| crystal | symmetry | system | functional | remark | result |
|---|---|---|---|---|---|
| HgGeSb2 | R-3m | - | r2SCAN | - | lowest zone-center optical phonon frequency (negative if imaginary) 72.97 cm^-1 |
| ZnGaAsS | #160 | - | r2SCAN | - | Zn-projected mean phonon frequency 140 cm^-1; Ga-projected mean phonon frequency 184 cm^-1; As-projected mean phonon frequency 194 cm^-1; S-projected mean phonon frequency 258 cm^-1 |
| SrCaZnSbAs | #36 | - | r2SCAN+rVV10 | - | elastic tensor component C$_{11}$ 112 GPa; elastic tensor component C$_{12}$ 37.6 GPa; elastic tensor component C$_{13}$ 19.7 GPa; elastic tensor component C$_{22}$ 87.7 GPa; elastic tensor component C$_{23}$ 20.0 GPa; elastic tensor component C$_{33}$ 84.9 GPa |
| Pd(NO$_{3}$)$_{2}$·2H$_{2}$O | #14 | - | r2SCAN+rVV10 | - | energy above the ground-state hull 5 meV/atom; E$_{coh}$ 3.73 eV/atom; ρ$_{calc}$ 3.03 g cm⁻³ |
| LiPaVS$_{4}$ | #74 | - | r2SCAN | - | energy above the ground-state hull 0.0 meV/atom; E$_{coh}$ 5.13 eV/atom; ρ$_{calc}$ 4.64 g cm⁻³; heat of formation with spin-orbit effects included -1.649 eV/atom |
| Sc$_{4}$IrPd$_{3}$ | #123 | - | r2SCAN | - | average partial charge on scandium by Bader partitioning 1.61 e; average partial charge on iridium by Bader partitioning -1.84 e; average partial charge on palladium by Bader partitioning -1.53 e |
| Pca21 HfO2(110) on P-4m2 AlGaAs2(100) [zincblende (110)] | - | - | r2SCAN+rVV10 with HSE06 band edges | - | valence band offset (HfO$_{2}$ relative to AlGaAs$_{2}$) -3.43 eV; conduction band offset (HfO$_{2}$ relative to AlGaAs$_{2}$) 0.86 eV |
| Rh$_{3}$NiAl$_{4}$ | #123 | $\mathrm{Al_{Ni}}^{×}$, 32 atoms/cell | PBEsol | - | DOS near E$_{F}$ (about ±0.4 eV) 0.331 states/eV per atom |
| orthorhombic WTe$_{2}$ | - | - | LDA | - | magnetization M 0.00 Bohr magnetons per atom |
| SrPtTeO6 | P312 | -4.5% biaxial strain in the (0001) plane, other dimensions held | r2SCAN | - | lowest zone-center optical phonon frequency (negative if imaginary) 147.1 cm^-1; average ε$_{∞}$ 3.956; directionally averaged long-wavelength refractive index 1.989; Δn (n$_{e}$ − n$_{o}$) -0.301 |
| ordered EuFe$_{2}$As$_{0.5}$P$_{1.5}$ | #38 | lattice fixed to that of Eu$_{2}$Pd$_{4}$AsP$_{3}$ | HSE06 | - | largest single-site spin moment (m$_{max}$) 6.923 Bohr magnetons |
| M-GdNbO$_{4}$ | - | - | r2SCAN, quasi-harmonic to first order | - | r2SCAN-calculated average linear thermal expansivity at T = 300 K 11.0 ppm/°C; mode-averaged Grüneisen parameter at 300 K calculated with the r²SCAN functional 1.76; thermal pressure coefficient αK_T at 300 K calculated with r²SCAN 4.39 MPa/K; r2SCAN a-axis CTE at 300 K 21.6 ppm/°C; r2SCAN lattice thermal expansion coefficient (1/b)(db/dT) at 300 K 13.0 ppm/°C; α$_{c}$ (300 K, r²SCAN) -5.6 ppm/°C |
| Ti$_{6}$Fe$_{7}$Al$_{16}$ | #225 | - | r2SCAN | - | electronic density of states at the Fermi level N(E$_{F}$) 0.46 per eV per atom |
| RbCr$_{3}$Se$_{3}$ | #176 | - | r2SCAN | - | energy above the ground-state hull 0.0 meV/atom; E$_{coh}$ 3.54 eV/atom; ρ$_{calc}$ 4.66 g cm⁻³ |
| Cd$_{2}$B$_{2}$O$_{5}$ | #2 | $\mathrm{Mn_{Cd}}$, 2i position, fractional coordinates 0.25, 0.78, 0.63 | r2SCAN with HSE06 band edges | - | ZPL energy for hole capture by the 0 charge state 2.29 eV |
| OsSbS | P21/c | - | r2SCAN | - | elastic tensor component C$_{46}$ -25.5 GPa |
| NaLuP$_{2}$S$_{6}$ | #2 | - | r2SCAN | - | elastic tensor component C$_{11}$ 52.5 GPa; elastic tensor component C$_{12}$ 14.8 GPa; elastic tensor component C$_{13}$ 19.6 GPa; elastic tensor component C$_{22}$ 57.7 GPa; elastic tensor component C$_{23}$ 19.6 GPa; elastic tensor component C$_{33}$ 36.3 GPa |
| TiIrCoGe | #119 | +2% [001] uniaxial strain, lateral dimensions fixed | SG4 | - | elastic strain energy 5.622 meV/atom; uniaxial stress σ (positive in tension) 7.043 GPa |
| Lu$_{2}$NiZn | #225 | - | r2SCAN | doubtful: two programs disagree under PBEsol | intrinsic resistivity at 300 K 21.2 uOhm cm |
| W$_{5}$MoN$_{6}$ | #189 | - | HSE06 | - | calculated VBM–CBM gap 0.00 eV |
| Pb2Bi2Te2Se3 | P-3m1 | - | HSE06+D3 | - | average volume per atom 29.4 Å^3/atom |
| Sc$_{2}$Fe | #139 | - | r2SCAN | - | ρ$_{calc}$ 4.34 g cm⁻³; energy relative to competing phases 110 meV/atom; E$_{coh}$ 4.21 eV/atom; DOS at the Fermi level 0.28 per eV per atom |
| ordered Mg$_{0.25}$Zn$_{0.75}$Cl$_{2}$ | #5 | - | WC | doubtful: it includes the strain energy of another functional's geometry | formation energy referenced to the I-42d phases of ZnCl$_{2}$ and MgCl$_{2}$ 0.887 meV/atom |
| GdOBr | P4/nmm | - | r2SCAN+rVV10 | - | nearest-neighbour Gd–O distance 2.26 Å; nearest-neighbour Gd–Br distance 3.18 Å |